Compound & Symmetry & Theory & Magnetic moment [μB/formula unit] \\
\hline
ScCu2TaO6 & R3 & MGGAC & 0.19 \\
CuLiCN2 & Cmme & r²SCAN & 0.00 \\